Computed values

Within r2SCAN+rVV10, Bi4ZrHf (#10) is found to have an E above hull of 147 meV atom⁻¹, a cohesion energy of 3.96 eV/atom, a density of states at the Fermi level of 0.36 per eV per atom, a γ_band of 5.10 mJ/(mol K²), a density ρ of 10.7 g/cm3 and a SOC-corrected formation energy of -0.138 eV/atom.
PdMnSrAs2 (#119) was studied in r2SCAN, where its E above hull equals 53 meV atom⁻¹, its cohesion energy equals 3.80 eV/atom, its density of states at the Fermi level equals 0.39 per eV per atom, its γ_band equals 4.65 mJ/(mol K²) and its density ρ equals 6.38 g/cm3.
Within r2SCAN, Pd2B (#58) is found to have an E above hull of 0.0 meV atom⁻¹, a cohesion energy of 5.07 eV/atom, a density of states at the Fermi level of 0.26 per eV per atom, a γ_band of 1.83 mJ/(mol K²) and a density ρ of 9.76 g/cm3. As measured, it has a density of 9.93 g/cm³ (anti-CaCl2 type, calculated from lattice constants, X-ray).
Within r2SCAN, Ru2NaP2 (#139) is found to have an E above hull of 0.0 meV atom⁻¹, a cohesion energy of 4.79 eV/atom, a density of states at the Fermi level of 0.47 per eV per atom, a γ_band of 5.55 mJ/(mol K²) and a density ρ of 6.16 g/cm3.
Ni4AlAs3 (P-6m2) was studied in r2SCAN, where its E above hull equals 68 meV atom⁻¹, its cohesion energy equals 4.18 eV/atom, its density of states at the Fermi level equals 0.60 per eV per atom, its γ_band equals 11.28 mJ/(mol K²) and its density ρ equals 7.25 g/cm3.
Within r2SCAN, Sc8As3NS3 (#166) is found to have an E above hull of 104 meV atom⁻¹, a cohesion energy of 5.33 eV/atom, a density of states at the Fermi level of 0.56 per eV per atom, a γ_band of 20.0 mJ/(mol K²) and a density ρ of 3.99 g/cm3.
In5ZnBa6 (#65) was studied in r2SCAN, where its E above hull equals 59 meV atom⁻¹, its cohesion energy equals 2.60 eV/atom, its density of states at the Fermi level equals 0.79 per eV per atom, its γ_band equals 22.3 mJ/(mol K²) and its density ρ equals 5.32 g/cm3.
CaMg2Au2Ga2 (R-3m) was studied in r2SCAN, where its E above hull equals 33 meV atom⁻¹, its cohesion energy equals 3.15 eV/atom, its density of states at the Fermi level equals 0.36 per eV per atom, its γ_band equals 5.88 mJ/(mol K²), its density ρ equals 7.18 g/cm3 and its SOC-corrected formation energy equals -0.597 eV/atom.